Simulation summary

Task: estimate the r2SCAN meta-GGA result for Ti2Pt9Sn (P4/mmm).
Answer: mean Bader basin volume (Ti) 8.8 Å³, mean Bader basin volume (Pt) 17.2 Å³ and mean Bader basin volume (Sn) 13.8 Å³

Task: estimate the r2SCAN+rVV10 result for BaTe2F10 (C2/c).
Answer: energy above hull 0.0 meV/atom, cohesive energy 4.04 eV/atom, density 5.05 g/cm³ and formation energy with spin-orbit coupling -2.787 eV/atom

Task: estimate the rVV10 result for a neutral Se vacancy (site 2 of 6) in NbWSe3Te (P3m1) (vs. pure elements, 48 atoms/cell).
Answer: formation energy 3.5 eV

Task: estimate the HSE06 hybrid DFT result for calcite-type InBO3 (R-3c).
Answer: formation energy -2.1 eV per atom

Task: estimate the PET-OMAD-S (machine-learned potential) result for aluminum diboride (P6/mmm).
Answer: shear modulus (Hill average) 104.8 GPa, Young's modulus (Hill average) 264.5 GPa, elastic constant C11 564.4 GPa, elastic constant C12 97.28 GPa, elastic constant C13 -0.44 GPa and elastic constant C33 394.0 GPa
Experiment gives AlB2 (P6/mmm) a Young's modulus of 500 GPa (platelet).

Task: estimate the r2SCAN meta-GGA result for Ni2Rh3Pt4 (C2/m) (remark: metallic, and in good metals electrons carry most of the heat).
Answer: bulk over shear modulus 2.29, longitudinal sound speed 4.87 km/s, transverse sound speed 2.56 km/s, mean sound speed 2.86 km/s, Debye temperature 354 K and minimum lattice thermal conductivity 0.96 W/(m K)

Task: estimate the HSE06 hybrid DFT result for Mg3SnTe4 (P4/mmm).
Answer: calculated band gap 0.0 eV

Task: estimate the GGA-PBEsol result for a (001) slab of Pd3AuCu (C2/c) (film thickness 6.7 Å).
Answer: work function 5.3 eV

Task: estimate the r2SCAN with HSE06 band edges result for Ti on Ca's site in CaTi2O5 (Pbam) (remark: further charges may be stable).
Answer: zero phonon line (electron capture at charge +3) 3.19 eV, relaxation energy (electron capture at charge +3) 1.31 eV, mean phonon energy (electron capture at charge +3) 59 meV, lower bound on the Huang Rhys factor (electron capture at charge +3) 22.1, classical barrier to nonradiative capture (electron capture at charge +3) 0.68 eV and emission peak if radiative (electron capture at charge +3) 1.88 eV

Task: estimate the HSE06 hybrid DFT result for chalcopyrite copper aluminum disulfide (ε_biax = +2% in the (110) plane, all other strains zero).
Answer: calculated band gap 3.0 eV
Experimentally, unstrained CuAlS2 (chalcopyrite, I-42d) has a band gap of 3.5 eV (298 K).

Task: estimate the r2SCAN meta-GGA result for a (11-20) slab of BaIr2In9 (P6/mmm) (terminated by half a layer of In over 2 In and BaIr2In3).
Answer: work function 4.0 eV

Q: What does r2SCAN meta-GGA give for SrY8 (Fmmm)?
A: The shear modulus is 17.6 GPa, the Young's modulus is 45.1 GPa, the Poisson ratio is 0.28, the density is 4.18 g/cm³, the hydrostatic bulk modulus is 34.5 GPa and the universal anisotropy index is 2.9.

Task: estimate the r2SCAN with HSE06 band edges result for Sn on In's site in delafossite AgInO2 (R-3m) (remark: further charges may be stable).
Answer: transition level above valence band (+1/0) 1.56 eV and transition level below conduction band (+1/0) 0.06 eV

Task: estimate the r2SCAN+SOC result for CoIn2 (Cmc2_1) (P = 7.5 GPa).
Answer: density of states within about 0.2 eV of the Fermi level 0.478 states/eV per atom

Q: What does r2SCAN+rVV10 give for Tl2BaPbCl6 (P2_1/c)?
A: The field gradient Vzz (Pb) is 3.17 ×10²¹ V/m² and the field gradient's asymmetry (Pb) is 0.83.

Task: estimate the r2SCAN meta-GGA result for a (102) slab of MgGa2SiP4 (I-42m).
Answer: surface energy 0.9 J/m²

Q: What does r2SCAN meta-GGA give for Hf6MoIr5 (Cmmm)?
A: The electrons per atom (filled shells, Hf 5d) is 2.9, the band centre from the Fermi level (filled shells, Hf 5d) is -3.51 eV, the electrons per atom (filled shells, Mo 4d) is 5.6, the band centre from the Fermi level (filled shells, Mo 4d) is -2.05 eV, the electrons per atom (filled shells, Ir 5d) is 7.9 and the band centre from the Fermi level (filled shells, Ir 5d) is -3.73 eV.

Q: What does r2SCAN meta-GGA give for ScMgRhPd (F-43m)?
A: The colour CIELAB (L*) is 78, the colour CIELAB (a*) is 2, the colour CIELAB (b*) is 12 and the colour CIELAB (C*) is 13.

Task: estimate the r2SCAN+rVV10 result for La2CeAlBr3 (P4/mmm).
Answer: nearest neighbours (Ce–Al) 3.06 Å and nearest neighbours (La–Br) 3.06 Å

Task: estimate the r2SCAN meta-GGA result for ZrNi2Si2 (I4/mmm).
Answer: plasma frequency 5.37 eV, rms Fermi velocity 5.42 ×10⁵ m/s, resistivity times mean free path 9.68 ×10⁻¹⁶ Ω m², lowest plasma frequency 4.69 eV, highest plasma frequency 6.51 eV and resistivity times mean free path along best axis 7.22 ×10⁻¹⁶ Ω m²

Task: estimate the r2SCAN+U result for Co3NbO8 (Cc).
Answer: largest spin moment within a sphere 1.02 μB, mean spin splitting in the top 1 eV of filled states 0.023 eV, mean spin splitting in the bottom 1 eV of empty states 0.049 eV and best other order less best altermagnet 0.0 meV per magnetic atom

Q: What does r2SCAN meta-GGA give for a (100) slab of cubic calcium metatantalate (atoms: as cut)?
A: The surface semilocal ionisation energy is 6.66 eV and the surface semilocal electron affinity is 3.67 eV.

Q: What does phonons at Γ and the response to a field (r2SCAN+rVV10) give for Ag2BeSiTe4 (I-4)?
A: The static permittivity, as AMSET was given it is 10.6 and the polar phonon's effective energy is 25 meV.

Q: What does r2SCAN+rVV10 give for CeP2O6F2 (P-3m1)?
A: The quadrupole coupling size (O) is 5.48 MHz, the highest NQR line (O) is 1.64 MHz, the field gradient Vzz (F) is 17.2 ×10²¹ V/m² and the field gradient's asymmetry (F) is 0.00.